r²SCAN run on TaW (space group P21/m) finished: ε2 at 633 nm = 22
r²SCAN run on Ra2Ge (space group Pnma) finished: real permittivity ε′ at 633 nm = 3.6, ε2 at 633 nm = 22